compound & space group & functional & remark & net magnetic moment [μB per formula unit] \\
\hline
tetragonal SrPtAl2As & I4mm & r²SCAN & - & 0.00 \\
NaGdSiS4 & P212121 & r²SCAN & the magnetic order is undecided & 0.00 \\
MgCr7O12 & Im-3 & r²SCAN & another spin order may be lower & 20.0 \\
CdCuF4 & I4/mcm & r²SCAN & other calculations of this phase find no net moment & 1.00 \\